NbWB2 (space group Amm2, no. 38) by r2SCAN => heat of formation -0.6 eV atom⁻¹
ScRhAs (space group Pnma, no. 62) by r2SCAN => electric field gradient V_zz at As -3.20 ×10²¹ V/m², EFG asymmetry (As) 0.77, absolute value of eQV_zz/h at the arsenic nucleus 24.1 MHz, highest-frequency As NQR line 13.2 MHz
SrCr3(BO3)4 (space group R32, no. 155) by r2SCAN+U => average atomic basin volume of strontium from Bader analysis 15.3 Å3, average atomic basin volume of chromium from Bader analysis 7.5 Å3, average atomic basin volume of boron from Bader analysis 1.5 Å3, average atomic basin volume of oxygen from Bader analysis 12.8 Å3
K2Cu2ThS4 (space group C2/m, no. 12) by r2SCAN => potassium phonon band centre 113 1/cm, copper phonon band centre 103 1/cm, thorium phonon band centre 103 1/cm, sulfur phonon band centre 224 1/cm
Cd4MgIn3 (space group R-3m) by PBEsol => theoretical density 7.327 g/cm^3, average nearest-neighbor distance 3.066 angstrom, cell parameter a 5.089 angstrom, lattice parameter c 24.81 angstrom, average Cd-site bond length (first coordination sphere) 3.248 angstrom
HfZrO4 (space group Pc), Sc on Hf's site next to Ta on Hf's site, an ordered alloy by r2SCAN => association energy (energy released on pairing) for Sc_Hf⁰ + Ta_Hf⁺ ⇌ (Sc_Hf–Ta_Hf)⁺ 0.08 eV, association energy (energy released on pairing) for Sc_Hf⁻ + Ta_Hf⁺ ⇌ (Sc_Hf–Ta_Hf)⁰ 0.20 eV, association energy (energy released on pairing) for Sc_Hf⁻ + Ta_Hf⁰ ⇌ (Sc_Hf–Ta_Hf)⁻ 0.04 eV
SrYO(BO3) (space group Pnma, no. 62) by r2SCAN => electric field gradient V_zz at B 2.71 ×10²¹ V/m², EFG asymmetry (B) 0.02, absolute value of eQV_zz/h at the boron nucleus 2.66 MHz, highest-frequency B NQR line 1.33 MHz
Sr2PdPt4Sn3 (space group P-4m2), 119Sn Mössbauer spectrum by r2SCAN => mean isomer shift δ with respect to CaSnO3 or SnO2 1.70 mm/s
InGaSSe (space group P3m1), sheet, 1 layer by PET-OMAD-S+D3(BJ) (machine-learned potential) => cleaving energy 0.5 J/m2
AlInN2(010) (Pmc21) [wurtzite (10-10)] on top of Ga2O3(100) (C2/m) by r2SCAN+rVV10 with HSE06 band edges => VBM of the film relative to the substrate 1.78 eV, CBM of the film relative to the substrate 0.13 eV
RuNiAgAl2 (space group I4mm), +2.25% biaxial strain in the (001) plane by optB86b-vdW => volume per atom 14 Å^3/atom
B6P(01-12) (R-3m) with a W(110) (Im-3m) overlayer by r2SCAN+rVV10 (remark: this method failed a lab check: work of separation) => work of interfacial separation 4.13 J/m2